Calculated properties

PET-OMat-S (machine-learned potential) run on Cs2CrClBr5 in I4mm finished: volume = 35.9 Å³/atom
r2SCAN run on Ru3La2Ge in No. 166 finished: nearest neighbours (Ru–Ge) = 2.60 Å, nearest neighbours (La–Ru) = 2.93 Å
r2SCAN run on Zn6Au2Pt in No. 69 finished: reflectance (450 nm) = 53 %, reflectance (550 nm) = 68 %, reflectance (633 nm) = 72 %, reflectance (650 nm) = 72 %
r²SCAN+rVV10 with HSE06 band edges run on SiAs4Se8 in No. 216, substitutional P on the Si site, at the defect's most favorable μ limit finished: formation energy with Fermi level at valence band top (charge +1) = -0.54 eV, formation energy with Fermi level at valence band top (charge 0) = 0.47 eV, formation energy with Fermi level at valence band top (charge -1) = 0.54 eV
r2SCAN run on CaSb2TiO6 in No. 146 (remark: without LO-TO splitting) finished: top optical phonon = 722 cm-1
r²SCAN+rVV10 run on RuBrCl2 in No. 40 finished: magnetisation = 0.044 T, spin polarisation at Fermi level = -60 %
r2SCAN run on SrMgPd2Ga4 in R-3m finished: permittivity at 633 nm (ε1) = -3.4, permittivity at 633 nm (ε2) = 13
r²SCAN+rVV10 run on ThCe2Rb3S6 in No. 12 finished: resistivity times mean free path along worst axis = 259 ×10⁻¹⁶ Ω m²
PBEsol run on GaAlSe5 in No. 82 finished: mean electron mass = 0.21 m_e
r²SCAN, from the Fermi surface run on ScCl in No. 166 finished: mean plasma frequency = 1.22 eV
r²SCAN + spin-orbit coupling run on Ge2OF2 in No. 12 finished: valence spin splitting = 0.00 meV, valence spin splitting coefficient α = 0.00 eV Å, conduction spin splitting = 0.00 meV, conduction spin splitting coefficient α = 0.00 eV Å
r2SCAN run on CrO5P(102) slab in No. 62 (remark: may be polar) finished: surface energy = 0.68 J/m2
r²SCAN, with independent particles run on Hf3PN in No. 63 finished: film's extinction coefficient k at 365 nm = 2.21, film's refractive index n at 365 nm = 2.26
r²SCAN (on a learned potential's structures, which DFT didn't relax again where its forces were small, with any size correction from that potential's own relaxations) run on orthorhombic Ba2SiO4 finished: migration barrier for interstitial Cu along the easiest path = 0.845 eV
r²SCAN+rVV10 run on AgI in No. 216 finished: mean phonon frequency (Ag) = 68 cm-1, mean phonon frequency (I) = 85 cm-1
r2SCAN run on CaGaO4B in No. 37 finished: bulk over shear modulus = 3.26, longitudinal sound speed = 6.17 km/s, transverse sound speed = 2.88 km/s, mean sound speed = 3.24 km/s, Debye temperature = 406 K, minimum lattice thermal conductivity = 1.2 W/(m K)